r2SCAN+rVV10 predicts that CsSiCl3 in R3m has a calculated electronic band gap of 2.65 eV.
r2SCAN meta-GGA predicts that hexagonal Laves phase MgIr2 has a plasma frequency of 4.6 eV, an RMS Fermi speed of 0.41 ×10⁶ m/s, an ω_log of 11 meV, a coupling-weighted RMS phonon energy of 14 meV, an EPC constant λ × second moment of the phonon energy ⟨ω²⟩ of 130 meV² and a phonon energy at which the cumulative electron-phonon coupling λ(ω) reaches half its total of 12 meV.
r2SCAN meta-GGA predicts that Na2PtO2 in Immm has a largest ω_LO among the polar modes of 643 cm⁻¹.
r2SCAN meta-GGA gives HgZn3Se2Te2 in R3m (+2% uniaxial strain along [1-100], other dimensions held) a ⟨d_NN⟩ of 2.566 Å, a shortest center-to-vertex distance in the Se coordination polyhedron of 2.459 Å and a distance from selenium to the furthest atom in its first coordination sphere of 2.649 Å.
r2SCAN+rVV10 gives tetragonal K2SnCl6 an energy spacing of the two uppermost valence bands of 0.00 eV.
r2SCAN meta-GGA gives SrCu2BS4 in I-42m a shear modulus of 36.6 GPa, a Young's modulus of 95.0 GPa, a Poisson's ratio (μ) of 0.30, a ρ_calc of 4.19 g/cm3, an inverse volume compressibility of 73.6 GPa and an A^U of 0.59.
r2SCAN meta-GGA predicts that ZrNiGa2 in Cmcm has a V_zz(Zr) of -2.56 ×10²¹ V/m², an asymmetry parameter η of the Zr EFG tensor of 0.14, a magnitude of e²qQ/h at the Zr site of 10.9 MHz, a highest-frequency Zr NQR line of 3.26 MHz, a V_zz(Ni) of 3.46 ×10²¹ V/m² and an asymmetry parameter η of the Ni EFG tensor of 0.53.
WC gives Ba2AgP in R3m a harmonic average of the effective mass of holes over crystal directions of 0.885 m_0.
PET-OMAD-S (machine-learned potential) predicts that Zr3Pt3AlGa2 in Amm2 has an E_form of -1.02 eV/atom.
r2SCAN+rVV10 predicts that AcAsS3 in Pna2_1 has a mean Bader effective charge Q_B of Ac of 2.13 e, a mean Bader effective charge Q_B of As of 0.87 e and a mean Bader effective charge Q_B of S of -1.00 e.
r2SCAN meta-GGA predicts that BaZn2InSn in I-4m2 (on the lattice of BaAu2InSn) has a ⟨d_NN⟩ of 2.897 Å and an average of the 5 shortest interatomic distances from the Zn site of 2.830 Å.
r2SCAN+rVV10 predicts that CdPdBr5 in C2/c has a real part of the dielectric constant at a wavelength of 633 nm of 4.5 and an imaginary dielectric function ε_2(633 nm) of 4.7.
r2SCAN+rVV10 gives the (001) surface of C4H12CaO10 in P-1 (outermost layer a half layer of O, subsurface 2 H) a surface formation energy of 0.43 J m⁻².
r2SCAN meta-GGA gives a neutral Pt vacancy defect in PtAu in P-3m1 (Pt-rich) a formation energy before geometry optimization of 1.15 eV.
r2SCAN+rVV10 gives HoPaSe4 in C2/m an electron effective mass along b of 2.9 m_0 and an effective mass m_n* for electrons 2° away from the c axis of 8.5 m_0.
r2SCAN+SOC gives MnPd2Ga in Fm-3m a near-Fermi-level density of states (DOS, window half-width ≈ 0.2 eV) of 0.434 states/eV per atom, a maximum site-projected spin moment of 4.099 μ_B and a largest orbital moment magnitude on any atom of 0.009 μ_B.
r2SCAN meta-GGA gives FeCo2 in P-3m1 a V/N of 11.3 A^3/atom.
PET-OMat-S (machine-learned potential) predicts that WV3N4 in P3m1 (remark: without LO-TO splitting) has a highest Γ-point phonon frequency of 711 cm⁻¹.
r2SCAN for the defects, against the other code's G0W0 band edges gives alpha-PbO2-type GeO2 a p-type pinning energy E_pin(p) − E_VBM(G₀W₀) of 1.39 eV and a depth of the n-type pinning level below the G₀W₀ quasiparticle CBM of -1.12 eV.
r2SCAN meta-GGA predicts that Rh2CuAl in P4mm has a ρ_calc of 9.407 g/cm3, a ⟨d_NN⟩ of 2.512 Å, a length of lattice vector a of 2.920 Å, a c of 6.134 Å and an average of the 13 shortest interatomic distances from the Rh site of 2.742 Å.
PBEsol+DMFT predicts that a Sb dopant on a vanadium site in VMoO5 in P4/n (1 in 4) has a largest long-lived d-shell local moment in the paramagnetic state of 0.956 μ_B and a largest unscreened (instantaneous) d-shell local moment of 1.637 μ_B.
DFT (PBEsol) predicts that the (110) surface of Ru2IrSi3 in P4/mmm (4.2 Å film) (remark: doubtful) has a near-Fermi-level density of states (DOS, window half-width ≈ 0.2 eV) of 0.633 states/eV per atom.
r2SCAN meta-GGA predicts that BaSn2O3 in Pnn2 has an electron effective mass along b of 0.34 m_0, a m_e*[100] of 0.35 m_0 and a c-axis electron effective mass of 1.9 m_0.
r2SCAN meta-GGA predicts that Y2Ni3Ru in R-3m has a shear modulus of 47.5 GPa, a Young's modulus of 128 GPa, a Poisson's ratio (μ) of 0.35, a ρ_calc of 8.03 g/cm3, an inverse volume compressibility of 141 GPa and an A^U of 0.33.